Calculated properties

ScNbAs (P4/nmm, #129), Zr-on-Sc substitution, substitution level 1/8
functional: PET-OMAD-S (machine-learned potential)
energy of substitution: 0.03 eV

CaCo2SiGe (I4mm, #107), Sn-on-Si substitution, substitution level 1/5
functional: SCAN+rVV10
remark: doubtful: it includes the strain energy of another functional's geometry
energy of substitution: 1.29 eV

cubic perovskite BaNbO3 (Pm-3m, #221), Cd-on-Nb substitution, substitution level 1/8
functional: HSE06
remark: doubtful: it includes the strain energy of another functional's geometry
energy of substitution: 2.28 eV

IrO2 (P42/mnm), Pd substituting for Ir, 1 in 8
functional: r²SCAN
remark: doubtful
energy of substitution: 1.50 eV

PtAgCuAl9 (P4mm, #99), Zn-on-Al substitution (site 9 of 9), substitution level 1/36
functional: r²SCAN
energy of substitution: 0.03 eV

CaAgZn4 (F-43m, #216), Sr-on-Ca substitution, substitution level 1/4
functional: WC
remark: doubtful: it includes the strain energy of another functional's geometry
energy of substitution: 0.56 eV

La2Pt3Zn2 (P2_1/m, #11), Li-on-Zn substitution, substitution level 1/8
functional: PBEsol
energy of substitution: 0.20 eV

YLuO3 (Cm, #8), Ba-on-Lu substitution (site 2 of 3), substitution level 1/6
functional: r²SCAN
energy of substitution: 5.34 eV

A15 Ta3Au, Ti-on-Au substitution, substitution level 1/8
functional: r2SCAN+SOC
remark: doubtful: it includes the strain energy of another functional's geometry
energy of substitution: -0.54 eV

Al4PAs3 (Pmn2_1, #31), Ti-on-Al substitution (site 3 of 4), substitution level 1/16
functional: HSE06
remark: doubtful: it includes the strain energy of another functional's geometry
energy of substitution: 0.59 eV

CdI2-type hafnium disulfide, Ga-on-Hf substitution, substitution level 1/9
functional: r2SCAN+D3(BJ)-ATM
energy of substitution: 5.10 eV

Cu2HgSnS4 (I-42m), Al substituting for Sn, 1 in 4
functional: optB88-vdW
remark: doubtful: it includes the strain energy of another functional's geometry
energy of substitution: -1.83 eV

ε-indium monoselenide, Zn-on-In substitution (site 2 of 2), substitution level 1/16
functional: HSE06+D3(BJ)
remark: doubtful: it includes the strain energy of another functional's geometry
energy of substitution: 0.87 eV

Ag3Al5 (P-4m2, #115), Zn-on-Ag substitution (next to 4 Ag and 8 Al), substitution level 1/12
functional: PBEsol
energy of substitution: 0.17 eV

MgPb2Sn2S5 (R3m, #160), P-on-S substitution (site 3 of 5), substitution level 1/15
functional: r²SCAN
energy of substitution: 1.69 eV

iron disilicide (P4/mmm, #123), Be-on-Fe substitution, substitution level 1/8
functional: HSE06
energy of substitution: 1.74 eV

Cu2HgGeS2Se2 (Fmm2), In substituting for Hg, 1 in 4
functional: PET-OMat-S (machine-learned potential)
energy of substitution: -0.41 eV

CuF3 (Im-3), Cd substituting for Cu, 1 in 8
functional: r2SCAN+D3(BJ)
energy of substitution: -1.09 eV

3R-cuprous aluminate, Sc-on-Cu substitution, substitution level 1/16
functional: r²SCAN
energy of substitution: -0.64 eV

Sn5Ge7 (P3, #143), As-on-Ge substitution (next to 4 Sn), substitution level 1/21
functional: SevenNet-l3i5 (machine-learned potential)
energy of substitution: 0.11 eV

B1 zinc oxide, Sn-on-Zn substitution, substitution level 1/27
functional: r²SCAN
energy of substitution: 2.89 eV

Cd5OS4 (I-4m2, #119), P-on-S substitution (site 2 of 2), substitution level 1/12
functional: MACE-MPA-0 (machine-learned potential)
energy of substitution: 1.62 eV

Ca2HfZrSb4 (P2/m, #10), Bi-on-Sb substitution (next to 3 Ca, 1 Hf and 2 Zr), substitution level 1/16
functional: PBEsol
energy of substitution: 0.50 eV

WP2 (C2/m), V substituting for W, 1 in 12
functional: HSE06
energy of substitution: -0.89 eV